{"compound": "SrHfF6", "space_group": "Fm-3m", "method": "r2SCAN shifted to the HSE06 gap", "direct absorption edge (α = 10 μm⁻¹) [eV]": 10.23, "direct absorption coefficient at 589 nm [per μm]": 0.00, "ideal PCE at 0.5 μm absorber thickness (direct transitions only) [%]": 0.0}
{"compound": "FrPaO3", "space_group": "Pm-3m", "method": "r2SCAN shifted to the HSE06 gap + spin-orbit coupling", "direct absorption edge (α = 10 μm⁻¹) [eV]": 4.94, "direct absorption coefficient at 589 nm [per μm]": 0.00, "ideal PCE at 0.5 μm absorber thickness (direct transitions only) [%]": 0.0}
{"compound": "La2CdRhO6", "space_group": "P2_1/c", "method": "r2SCAN shifted to the HSE06 gap", "direct absorption edge (α = 10 μm⁻¹) [eV]": 1.63, "ideal PCE at 0.5 μm absorber thickness (direct transitions only) [%]": 19.9}
{"compound": "Mg(NO3)2 (magnesium nitrate)", "space_group": "Pa-3", "method": "r2SCAN shifted to the HSE06 gap", "direct absorption edge (α = 10 μm⁻¹) [eV]": 6.88, "direct absorption coefficient at 589 nm [per μm]": 0.00, "ideal PCE at 0.5 μm absorber thickness (direct transitions only) [%]": 0.0}
{"compound": "Ba3CdIrO6", "space_group": "R-3c", "method": "r2SCAN shifted to the HSE06 gap", "direct absorption edge (α = 10 μm⁻¹) [eV]": 1.50, "ideal PCE at 0.5 μm absorber thickness (direct transitions only) [%]": 19.4}
{"compound": "B2 potassium chloride", "method": "r2SCAN+rVV10 shifted to the HSE06 gap", "direct absorption edge (α = 10 μm⁻¹) [eV]": 7.49, "direct absorption coefficient at 589 nm [per μm]": 0.00, "ideal PCE at 0.5 μm absorber thickness (direct transitions only) [%]": 0.0}
{"compound": "Cs2AgPuCl6", "space_group": "Fm-3m", "method": "r2SCAN+rVV10 shifted to the HSE06 gap", "direct absorption edge (α = 10 μm⁻¹) [eV]": 4.86, "direct absorption coefficient at 589 nm [per μm]": 0.00}